CaZnO2 [No. 62] was studied in DFT (PBEsol) (remark: doubtful), where its hole eff. mass (directional harmonic avg.) equals 1.290 m_e.
Within r2SCAN shifted to the HSE06 gap, Gd2MgGeO6 [R-3] is found to have a no(589 nm) of 1.97 and a refractive index along the c axis at 589 nm of 1.92.
NiNTe [No. 14] was studied in r2SCAN+rVV10, where its Bader partial charge averaged over Ni sites equals 0.05 e, its Bader partial charge averaged over N sites equals -0.03 e and its Bader partial charge averaged over Te sites equals -0.01 e.
Within r2SCAN + SOC, Ir6Sn5B2 [No. 189] (remark: The undoped crystal's own electrons and holes change the coefficient by 10 μV/K or more up to 10²¹ per cm³ at 300 K, up to 10²¹ at 600 K and up to 10²¹ at 900 K, and the second set's often at heavier doping and lower temperature too. Those values, of which some even have their sign reversed, hang on the overlap, and on giving electrons and holes the same relaxation time. r2SCAN can close a real gap. HSE06 gives these bands no gap) is found to have an intrinsic electrical conductivity in the a direction divided by the relaxation time at room temperature of 140 ×10¹⁸ per Ω m s, an intrinsic electrical conductivity in the a direction divided by the relaxation time at 600 K of 140 ×10¹⁸ per Ω m s, an intrinsic electrical conductivity in the a direction divided by the relaxation time at 900 K of 140 ×10¹⁸ per Ω m s, a c-axis electrical conductivity per relaxation time σ/τ of the undoped material at room temperature of 240 ×10¹⁸ per Ω m s, a c-axis electrical conductivity per relaxation time σ/τ of the undoped material at 600 K of 240 ×10¹⁸ per Ω m s and a c-axis electrical conductivity per relaxation time σ/τ of the undoped material at 900 K of 250 ×10¹⁸ per Ω m s.
Within r2SCAN meta-GGA, Mg8Ni [No. 139] is found to have a Mg–Ni nearest-neighbor distance of 2.75 Å and a nearest-neighbour Mg–Mg distance of 2.98 Å.
P_S in Nd10S19 [No. 86] (site 8g at 0.08 0.61 0.75, in the growth that favours it most) was studied in r2SCAN with HSE06 band edges (remark: further charges may be stable), where its E_form at the VBM (q = +1) equals 1.19 eV and its E_form at the VBM (q = -1) equals 2.00 eV.
Within r2SCAN+U, a spinel cobalt chromite(111) slab (outermost layer a half-occupied layer of Cr, subsurface Co) is found to have a height of occupied surface states above the valence-band maximum (VBM) of 0.42 eV, an energy of the lowest unoccupied surface state below the CBM of 1.38 eV and an isotropic surface stress f (tensile positive) of -0.7 N/m.
Within r2SCAN meta-GGA, V5SiB2 [I4/mcm] is found to have an average volume of vanadium atoms by Bader partitioning of 10.0 Å³, an average volume of silicon atoms by Bader partitioning of 17.4 Å³ and an average volume of boron atoms by Bader partitioning of 10.5 Å³.
RuPd2In3 [No. 123] was studied in r2SCAN meta-GGA, where its 400–700 nm absorption cross section per volume of a sphere in water in the small-particle limit equals 23 μm²/μm³ and its 700–1350 nm absorption cross section per volume of a sphere in water in the small-particle limit equals 6.7 μm²/μm³.
Within r2SCAN meta-GGA, TbMnSi [P4/nmm] is found to have a Tb 5d PDOS at EF (states/eV/Tb atom) of 0.48, a Mn 3d PDOS at EF (states/eV/Mn atom) of 0.51 and a Si 3p PDOS at EF (states/eV/Si atom) of 0.11.
The (N_O + N_O) complex in IGZO [No. 10] (an ordered alloy) was studied in PBE0 (remark: the host may rearrange around N_O(+2)), where its binding energy of the complex (N_O^{0} + N_O^{+2} → (N_O-N_O)^{+2}, positive means attraction) equals 2.52 eV.
Within r2SCAN meta-GGA, CoNiAg4 [No. 123] (on the lattice of CoNiCu4) is found to have an electronic DOS in a window of about ±0.2 eV centered on the Fermi energy of 0.401 states/eV per atom, a degree of spin polarisation around EF of -24.66 % and a max. atomic spin moment ms of 1.687 Bohr magnetons.
Within r2SCAN + SOC, electrons in the conduction band of YHfSbO6 [No. 163] is found to have a max. power factor/τ (Seebeck magnitude ≥ 100 μV/K, T = 300 K) of 3.3 ×10¹⁰ W/(m K² s).
Within r2SCAN+rVV10, AuI5 [No. 15] is found to have a calculated minimum vertical band gap in the presence of SOC of 0.72 eV.
Sn_Sb in GeSb4S7 [No. 11] (site 2e at 0.85 0.25 0.45) was studied in HSE06 hybrid DFT, where its (+1/−1) CTL above the VBM equals 0.50 eV and its (+1/−1) CTL below the CBM equals 1.13 eV.
alpha-lanthanum disulfide [No. 14] was studied in DFT (PBEsol), where its calculated lowest direct band-gap energy E_dir equals 0.770 eV.